DFT results

## FeCoPI, sheet
rSCAN results
remark: doubtful
work function φ: 3.10 eV

## Ba2Mg4Ga3Al (P-4m2, No. 115)
DFT (r2SCAN) results
CIE L*: 76
CIELAB a* (+ red, − green): -1
yellowness (b*): -2
C*: 2

## C12H8N2S4 (P-1, No. 2)
mBEEF results
remark: doubtful: it includes the strain energy of another functional's geometry
heat of formation: 0.05 eV per atom

## CdZnS2 (I-42d, No. 122), electrons
HSE06 + spin-orbit coupling results
maximum PF/τ at room temperature: 1.7 ×10¹⁰ W/(m K² s)
maximum PF/τ at 600 K: 4.8 ×10¹⁰ W/(m K² s)
maximum PF/τ at 900 K: 8.6 ×10¹⁰ W/(m K² s)

## CrAs2 (C2/m), +4.5% uniaxial strain along [001]
PET-OMat-S (machine-learned potential) results
wavenumber of the lowest-lying optical phonon at the Brillouin zone centre (negative if imaginary): 111.7 1/cm

## DyPtSi (Pnma, No. 62)
DFT (r2SCAN) results
volume-normalised absorption cross-section of a small spherical particle in water over 400–700 nm: 18 μm²/μm³
volume-normalised absorption cross-section of a small spherical particle in water over 700–1350 nm: 7.8 μm²/μm³

## CaYPd2Al4 (Amm2, No. 38)
DFT (r2SCAN) results
C11: 129 GPa
C12: 79.4 GPa
C13: 37.0 GPa
C22: 164 GPa
C23: 62.2 GPa
C33: 95.7 GPa

## scheelite scandium vanadate, oxygen-site vacancy
r2SCAN with HSE06 band edges results
no. of unpaired e⁻ (charge +2): 0.00
no. of unpaired e⁻ (charge +1): 1
no. of unpaired e⁻ (charge 0): 0.00

## germanium diphosphide (GeP2) (Pa-3, No. 205)
MACE-MPA-0 (machine-learned potential) results
wavenumber of the lowest-lying optical phonon at the Brillouin zone centre (negative if imaginary): 90.32 1/cm

## C11H12Cl4CuN2 (C2/c, No. 15)
r2SCAN+rVV10 results
magnitude of the Cu quadrupole coupling constant: 75.0 MHz
highest-frequency Cu NQR line: 37.5 MHz

## V3Zn6Al2Ga (C2/m, No. 12), -0.75% biaxial strain in the (001) plane
SOGGA11 results
volume per atom: 14.8 Å³/atom

## α-quartz silica (P3221, No. 154), carbon–carbon complex (C_O–C_O)
hybrid DFT (HSE06) results
remark: C_O–C_O(-2) has rearranged away from the named sites
total magnetic moment in charge state -2: 0 μ_B

## anti-Ruddlesden-Popper Na4OI2
DFT (r2SCAN) results
average Bader charge of Na: 0.85 e
average Bader charge of O: -1.62 e
average Bader charge of I: -0.89 e

## MgRh2Al2 (P4/mbm, No. 127)
DFT (r2SCAN) results
electric field gradient V_zz at Al: -1.67 ×10²¹ V/m²
(V_xx − V_yy)/V_zz at the Al site: 0.48
magnitude of the Al quadrupole coupling constant: 5.92 MHz
highest-frequency Al NQR line: 1.71 MHz

## SrFe4Sn6 (Fmm2, No. 42)
DFT (r2SCAN) results
modulus of rigidity: 33.8 GPa
Young's modulus E: 86.8 GPa
Poisson coefficient: 0.28
crystallographic density D_x: 7.20 g/cm³
modulus of hydrostatic compression: 66.2 GPa
A_U: 0.33

## SrMnCoP2 (I-4m2, No. 119)
DFT-PBEsol results
wavenumber of the lowest-lying optical phonon at the Brillouin zone centre (negative if imaginary): 124.4 1/cm

## SmMn7O12 (Im-3, No. 204)
r2SCAN+U results
CIE L*: 38
CIELAB a* (+ red, − green): -7
yellowness (b*): -7
C*: 10

## C10H9BrO5 (P-1, No. 2)
r2SCAN+rVV10 results
E_hull: 315 meV atom⁻¹
crystal binding energy relative to isolated atoms: 4.88 eV per atom
crystallographic density D_x: 2.00 g/cm³

## germanium disulfide (GeS2) (P42/nmc, No. 137), nitrogen substitutional on sulfur
r2SCAN+rVV10 with HSE06 band edges results
transition level ε(-1/0) measured from the VBM: 0.97 eV
transition level ε(-1/0) measured down from the CBM: 1.29 eV

## AgCu4(AsO4)3 (C2/c)
r2SCAN+U results
silver 4d occupation number per atom: 9.9
occupied Ag 4d band center relative to the valence band maximum: -1.01 eV
copper 3d occupation number per atom: 9.2
occupied Cu 3d band center relative to the valence band maximum: -3.80 eV
arsenic 4s occupation number per atom: 0.5
occupied As 4s band center relative to the valence band maximum: -9.60 eV

## C3H7O2N (P-1, No. 2)
r2SCAN+rVV10 results
effective mass m_n* for electrons 21° away from [1−10]: 2.3 m₀
effective mass m_n* for electrons 18° away from [110]: 3.1 m₀
electron effective mass along a direction 16° from [001]: 7.9 m₀

## Sr8MgMn6O20 (P1, No. 1)
r2SCAN+U results
electric field gradient V_zz at Mg: -1.27 ×10²¹ V/m²
(V_xx − V_yy)/V_zz at the Mg site: 0.82
magnitude of the Mg quadrupole coupling constant: 6.13 MHz
highest-frequency Mg NQR line: 1.67 MHz

## Ti3Co2Cu, (110) film, about 8 Å thick
DFT-PBEsol results
work function φ: 4.04 eV

## Cr2Te2BrI (Pmm2, No. 25), sheet, 2 layers
rVV10 results
cleavage energy E_cl: 0.37 J/m²

## Ta(110) deposited on FePd(101), coincidence cell 2
r2SCAN+rVV10 results
work of interfacial separation: 4.54 J/m²
shortest interatomic distance across the interface: 2.56 angstrom
work function difference (Ta minus FePd): 0.264 eV

## La3Cu3Bi4 (I-43d)
r2SCAN+rVV10 and r2SCAN results
remark: signs depend on the cell's orientation
piezoelectric stress constant (e14): -0.34 C m⁻²

## Sr3AlN3 (P63/m)
hybrid DFT (HSE06) results
theoretical smallest direct gap: 1.40 eV
theoretical energy gap including spin-orbit interaction: 1.37 eV

## Cs2AlU3O12 (R-3m, No. 166)
DFT (r2SCAN) results
volume per atom: 17.3 Å³/atom

## monoclinic strontium orthosilicate, chlorine substitutional on oxygen, site 4e at 0.29 0.0 0.57, in the growth that favours it most
r2SCAN with HSE06 band edges results
formation energy at the VBM for charge state +1: -1.26 eV
formation energy at the VBM for charge state -1: 9.37 eV

## YCuS2 (P212121, No. 19)
DFT (r2SCAN) results
Y-projected mean phonon frequency: 144 1/cm
Cu-projected mean phonon frequency: 95 1/cm
S-projected mean phonon frequency: 240 1/cm

## lithium stannate (Li2SnO3) (Cmc21, No. 36)
PBEsol+D3(BJ) results
theoretical band gap: 2.26 eV

## La2RuGe2 (C2/m, No. 12)
DFT (r2SCAN) results
saturation magnetic polarisation J_s: 0.042 T
spin polarization of the density of states at the Fermi level: 16 %